Simulation summary

Task: estimate the HSE06 result for TlBiCdSe3 (R3m).
Answer: calculated energy gap 1.12 eV

Task: estimate the r²SCAN+rVV10 result for Cs2FeO4 (P-3m1).
Answer: calculated energy gap 1.91 eV